First-principles data

Q: What does HSE06 give for a complex of a substitutional strontium impurity at the zirconium site and the hydrogen interstitial in monoclinic O2Zr?
A: The binding energy (positive if they attract) (Sr_Zr(-2) + H_i(+1) → Sr_Zr–H_i(-1)) is 0.68 eV and the binding energy (positive if they attract) (Sr_Zr(-2) + H_i(-1) → Sr_Zr–H_i(-3)) is -0.07 eV.

Task: estimate the HSE06 result for a complex of a substitutional titanium impurity at the hafnium site and an oxygen-site vacancy in polar orthorhombic HfO2 in Pca2_1, no. 29.
Answer: binding energy (positive if they attract) (Fermi level at mid-gap) 0.68 eV and binding energy (positive if they attract) (between neutral defects) 0.69 eV